Calculations on orthorhombic Cs2TlBiAs2 in Cmcm with r2SCAN+rVV10 yield a conventional cell volume of 831.1 Å³ and a number of atoms in the cell of 24. With MACE-MPA-0 (machine-learned potential), we obtain for orthorhombic CaFeOS in Cmcm a unit cell volume of 270.7 Å³ and a number of formula units Z of 4. Calculations on tetragonal Cu3Al3Si5P8Se4 in I-4 with hybrid DFT (HSE06) yield a unit cell volume of 910.3 Å³ and a number of atoms in the cell of 46. With r2SCAN+rVV10, we obtain for hexagonal boron nitride (BN) in P-6m2 a unit cell volume of 34.96 Å³ and a number of atoms in the cell of 4. With r2SCAN+D4, we obtain for Sm2(SeO3)3 in P-1 a unit-cell volume of 415.0 Å³ and a number of atoms in the cell of 28. Calculations on tetragonal Ba2ScTaO6 in P4/mmm with DFT (LDA) yield a unit cell volume of 134.3 Å³ and a number of atoms in the cell of 10. Calculations on rhombohedral BiTeF in R-3m with r2SCAN+D4 yield a unit cell volume (hexagonal axes, 18 atoms) of 482.9 Å³ and a volume per atom of 26.83 Å³. Calculations on tetragonal LaNi2Sn2 in P4/nmm with DFT (r2SCAN) yield a cell volume (10 atoms) of 203.1 Å³. With DFT (r2SCAN), we obtain for cubic V2MoRe in Fm-3m a cell volume V (Z = 4) of 224.2 Å³. With DFT (r2SCAN), we obtain for tetragonal VCr3Ni3 in I4mm a conventional cell volume (14 atoms) of 167.6 Å³. Calculations on triclinic W3FeS4 in P-1 with MACE-MPA-0 (machine-learned potential) yield a unit cell volume (Z = 2) of 265.5 Å³. Calculations on tetragonal SnSi3 in P-4m2 with DFT (r2SCAN) yield a cell volume V (8 atoms) of 187.3 Å³ and a volume per atom of 23.42 Å³. With DFT (r2SCAN), we obtain for rhombohedral CaCu2Ga in R-3m a cell volume (hexagonal axes, 12 atoms) of 226.9 Å³. Calculations on cubic LaIrSi in P213 with DFT (r2SCAN) yield a unit cell volume of 263.6 Å³, a number of atoms in the cell of 12 and a volume per atom of 21.97 Å³. With DFT (LDA), we obtain for tetragonal MgLa in P4/nmm a cell volume of 111.4 Å³, a number of atoms in the cell of 4 and a volume per atom of 27.84 Å³. With SevenNet-l3i5+D3(BJ) (machine-learned potential), we obtain for trigonal Zn4SnSiO8 in P3m1 a volume of the conventional unit cell of 163.3 Å³ and a number of atoms in the cell of 14. With MACE-MPA-0 (machine-learned potential), we obtain for monoclinic La5Ir2 in C2/c a unit cell volume of 863.5 Å³ and a number of atoms in the cell of 28. Calculations on tetragonal Ru2Co2Zn2SiGe in P-4m2 with DFT-PBEsol yield a cell volume V of 96.39 Å³, a number of formula units Z of 1 and a volume per atom of 12.05 Å³. Calculations on Sn4Se5S3 in Cm with r2SCAN+D3(BJ)-ATM yield a conventional cell volume (24 atoms) of 608.6 Å³. Calculations on chalcopyrite BeSiAs2 with CHGNet 0.3.0 (machine-learned potential) yield a volume of the unit cell (16 atoms) of 310.5 Å³. With DFT (r2SCAN), we obtain for CaC2-type lanthanum carbide a cell volume V (Z = 2) of 102.7 Å³. Calculations on trigonal ScCo2ZnGe2 in P-3m1 with DFT-PBEsol yield a cell volume V of 84.06 Å³ and a number of atoms in the cell of 6. Calculations on tetragonal PuPd2Si2 in I4/mmm with DFT-PBEsol (remark: not the ground state) yield a unit-cell volume (Z = 2) of 166.0 Å³ and a volume per atom of 16.60 Å³. With GFN1-xTB (tight binding), we obtain for tetragonal In2AsP in P-4m2 a conventional cell volume of 109.0 Å³ and a number of formula units Z of 1.